Q: What does PBEsol give for CuPd₂Ti (I4/mmm) (remark: doubtful)?
A: The c-axis unscreened plasma energy is 5.033 eV.